Simulation summary

Y$_{3}$Zr$_{3}$Rh$_{9}$Si$_{2}$ (space group P$\bar{6}$2m) by r²SCAN → E$_{form}$ -1.00 eV/atom
Tl2NbOF5 (space group I4mm) by r²SCAN+rVV10 → E$_{form}$ -2.70 eV/atom
Cs$_{2}$LiAmCl$_{6}$ (space group Fm$\bar{3}$m) by r²SCAN+rVV10 → E$_{form}$ -2.38 eV/atom
Ni$_{5}$CuSb$_{2}$ (space group R$\bar{3}$m) by r²SCAN-L (remark: doubtful: it includes the strain energy of another functional's geometry) → E$_{form}$ -0.05 eV/atom